First-principles data

Formula & Symmetry & System & Theory & Calculated band gap E$_g$ [eV] \\
\hline
monoclinic VMn$_2$S$_4$ (110) & No. 12 & 9.2 Å thick film & HSE06 & 0.0 \\
Pb2CdSn3S6 & C2/m & - & N12-SX & 0.9 \\
monoclinic C$_4$H$_4$ILiO$_5$ & No. 14 & - & r2SCAN+rVV10 & 2.7 \\
cubic AlFeMnW & No. 216 & (001) in-plane biaxial strain of +1% & PBEsol & 0.0 \\
tetragonal InTl$_4$Br$_5$ (110) & No. 87 & 7.3 Å thick film & HISS+SOC & 2.9 \\
Co3Ni3GeSi5 & Pmm2 & -1.5% biaxial strain in the (001) plane, other dimensions held & PBEsol & 0.0 \\
orthorhombic NpThS$_3$ & No. 62 & - & HSE06 & 0.2 \\
Rb2CaCl2I2 & I4/mmm & +2% biaxial strain in the (001) plane, other dimensions held & TASK & 6.1 \\
monoclinic AlWO$_4$ & No. 12 & (100) in-plane biaxial strain of +2% & DD-r2SCANH & 2.6 \\
cubic Ti$_4$Ag$_3$LaO$_{12}$ & No. 204 & - & HSE06 & 0.0 \\
orthorhombic AgSi$_2$P$_3$ & No. 36 & - & HSE06 & 1.7 \\